| compound | symmetry | method | result |
|---|---|---|---|
| PuICl6 | C2/m | r2SCAN+rVV10 | electrons per atom (filled shells, Pu 6d) 2.4; electrons per atom (filled shells, Pu 5f) 4.9; band centre from the valence band top (filled shells, Pu 5f) -2.11 eV; electrons per atom (filled shells, I 5p) 4.7; band centre from the valence band top (filled shells, I 5p) -1.29 eV; electrons per atom (filled shells, Cl 3p) 5.2 |
| Zr2Ti5NbCo2 intermetallic | P4/mbm | r2SCAN | electrons per atom (filled shells, Co 3d) 7.9; band centre from the Fermi level (filled shells, Co 3d) -2.23 eV |
| K3Y(PO4)2 | P-3m1 | r2SCAN | electrons per atom (filled shells, O 2p) 5.1; band centre from the valence band top (filled shells, O 2p) -2.46 eV |
| Y2Pd9Sb3 | C2/c | r2SCAN | electrons per atom (filled shells, Y 4d) 1.9; band centre from the Fermi level (filled shells, Y 4d) -2.87 eV; electrons per atom (filled shells, Pd 4d) 9.4; band centre from the Fermi level (filled shells, Pd 4d) -3.17 eV; electrons per atom (filled shells, Sb 5s) 1.5; band centre from the Fermi level (filled shells, Sb 5s) -10.61 eV |
| Ba2Ni4Ga3Ge (barium nickel gallium germanide) | P-4m2 | r2SCAN | electrons per atom (filled shells, Ga 4p) 2.5; band centre from the Fermi level (filled shells, Ga 4p) -2.45 eV; electrons per atom (filled shells, Ge 4s) 1.5; band centre from the Fermi level (filled shells, Ge 4s) -8.58 eV; electrons per atom (filled shells, Ge 4p) 3.1; band centre from the Fermi level (filled shells, Ge 4p) -3.09 eV |
| Ta3Fe2 intermetallic | P4/mmm | r2SCAN | electrons per atom (filled shells, Ta 5d) 4.0; band centre from the Fermi level (filled shells, Ta 5d) -2.56 eV; electrons per atom (filled shells, Fe 3d) 6.8; band centre from the Fermi level (filled shells, Fe 3d) -2.21 eV |
| La4Sn2P (lanthanum tin phosphide) | C2/m | r2SCAN | electrons per atom (filled shells, Sn 5p) 2.9; band centre from the Fermi level (filled shells, Sn 5p) -1.75 eV; electrons per atom (filled shells, P 3p) 3.7; band centre from the Fermi level (filled shells, P 3p) -2.72 eV |
| Sc4Pt2Ga5 intermetallic | P2/m | r2SCAN | electrons per atom (filled shells, Sc 3d) 1.8; band centre from the Fermi level (filled shells, Sc 3d) -2.28 eV; electrons per atom (filled shells, Pt 5d) 8.9; band centre from the Fermi level (filled shells, Pt 5d) -3.93 eV; electrons per atom (filled shells, Ga 4s) 1.2; band centre from the Fermi level (filled shells, Ga 4s) -6.39 eV |
| C11H16NO5P | P21 | r2SCAN+rVV10 | electrons per atom (filled shells, C 2p) 2.8; band centre from the valence band top (filled shells, C 2p) -4.57 eV; electrons per atom (filled shells, H 1s) 0.6; band centre from the valence band top (filled shells, H 1s) -5.81 eV; electrons per atom (filled shells, P 3p) 1.3; band centre from the valence band top (filled shells, P 3p) -5.71 eV |
| TlAgHgS2 | C2/m | r2SCAN+rVV10 | electrons per atom (filled shells, Tl 6s) 1.8; band centre from the valence band top (filled shells, Tl 6s) -4.78 eV; electrons per atom (filled shells, Tl 6p) 1.1; electrons per atom (filled shells, Ag 4d) 9.8; band centre from the valence band top (filled shells, Ag 4d) -3.76 eV; electrons per atom (filled shells, Hg 5d) 9.9 |
| La2NiS (lanthanum nickel sulfide) | Cmcm | r2SCAN | electrons per atom (filled shells, S 3p) 4.5; band centre from the Fermi level (filled shells, S 3p) -4.62 eV |
| Sc4GaGeN2 | P-6m2 | r2SCAN | electrons per atom (filled shells, Ge 4s) 1.5; band centre from the Fermi level (filled shells, Ge 4s) -8.42 eV; electrons per atom (filled shells, Ge 4p) 3.0; band centre from the Fermi level (filled shells, Ge 4p) -2.57 eV; electrons per atom (filled shells, N 2p) 4.2; band centre from the Fermi level (filled shells, N 2p) -4.14 eV |
| Tl2HgBe2Cl6 (thallium mercury beryllium chloride) | P-1 | r2SCAN+rVV10 | electrons per atom (filled shells, Tl 6s) 1.9; band centre from the valence band top (filled shells, Tl 6s) -3.52 eV; electrons per atom (filled shells, Tl 6p) 0.7; electrons per atom (filled shells, Hg 5d) 10; band centre from the valence band top (filled shells, Hg 5d) -4.24 eV; electrons per atom (filled shells, Cl 3p) 5.4 |
| V12MnSn3 | Pmmm | r2SCAN | electrons per atom (filled shells, Sn 5p) 3.2; band centre from the Fermi level (filled shells, Sn 5p) -3.52 eV |
| Sr2Co(BO3)2 | C2/m | r2SCAN+U | electrons per atom (filled shells, Co 3d) 7.2; band centre from the valence band top (filled shells, Co 3d) -2.44 eV; electrons per atom (filled shells, B 2p) 1.0; band centre from the valence band top (filled shells, B 2p) -4.76 eV; electrons per atom (filled shells, O 2p) 5.1; band centre from the valence band top (filled shells, O 2p) -3.04 eV |
| TiPd12In3 intermetallic | P4/mmm | r2SCAN | electrons per atom (filled shells, In 5p) 1.9; band centre from the Fermi level (filled shells, In 5p) -3.62 eV |
| YBiO2S | P3m1 | r2SCAN | electrons per atom (filled shells, Y 4d) 1.3; band centre from the valence band top (filled shells, Y 4d) -3.00 eV; electrons per atom (filled shells, Bi 6s) 1.8; band centre from the valence band top (filled shells, Bi 6s) -8.61 eV; electrons per atom (filled shells, Bi 6p) 1.4; band centre from the valence band top (filled shells, Bi 6p) -4.05 eV |
| BaPdInSn2 intermetallic | I4mm | r2SCAN | electrons per atom (filled shells, Ba 5p) 6.0; band centre from the Fermi level (filled shells, Ba 5p) -13.71 eV; electrons per atom (filled shells, Pd 4d) 9.4; band centre from the Fermi level (filled shells, Pd 4d) -3.21 eV; electrons per atom (filled shells, In 5s) 1.4; band centre from the Fermi level (filled shells, In 5s) -5.18 eV |
| ScW2Fe9 | R-3m | r2SCAN | electrons per atom (filled shells, Sc 3d) 1.9; band centre from the Fermi level (filled shells, Sc 3d) -2.10 eV; electrons per atom (filled shells, W 5d) 5.1; band centre from the Fermi level (filled shells, W 5d) -2.61 eV; electrons per atom (filled shells, Fe 3d) 6.8; band centre from the Fermi level (filled shells, Fe 3d) -2.55 eV |
| Cr2NiIr2 | C2/m | r2SCAN | electrons per atom (filled shells, Cr 3d) 5.0; band centre from the Fermi level (filled shells, Cr 3d) -2.36 eV; electrons per atom (filled shells, Ni 3d) 8.8; band centre from the Fermi level (filled shells, Ni 3d) -2.13 eV; electrons per atom (filled shells, Ir 5d) 7.9; band centre from the Fermi level (filled shells, Ir 5d) -3.68 eV |
| RbAg2ZnF5 (rubidium silver zinc fluoride) | Immm | r2SCAN | electrons per atom (filled shells, F 2p) 5.8; band centre from the valence band top (filled shells, F 2p) -3.52 eV |
| Mg2Pd6Te (magnesium palladium telluride) | P-62m | r2SCAN | electrons per atom (filled shells, Pd 4d) 9.5; band centre from the Fermi level (filled shells, Pd 4d) -2.61 eV; electrons per atom (filled shells, Te 5s) 1.7; band centre from the Fermi level (filled shells, Te 5s) -12.43 eV; electrons per atom (filled shells, Te 5p) 4.0; band centre from the Fermi level (filled shells, Te 5p) -5.16 eV |
| BaSr2Cu2 | P4/mbm | r2SCAN | electrons per atom (filled shells, Ba 5p) 6.0; band centre from the Fermi level (filled shells, Ba 5p) -14.33 eV; electrons per atom (filled shells, Cu 3d) 9.9; band centre from the Fermi level (filled shells, Cu 3d) -2.83 eV |
| Sc5Ir6In intermetallic | Immm | r2SCAN | electrons per atom (filled shells, Sc 3d) 1.9; band centre from the Fermi level (filled shells, Sc 3d) -3.07 eV; electrons per atom (filled shells, Ir 5d) 8.1; band centre from the Fermi level (filled shells, Ir 5d) -3.11 eV; electrons per atom (filled shells, In 5s) 1.1; band centre from the Fermi level (filled shells, In 5s) -7.19 eV |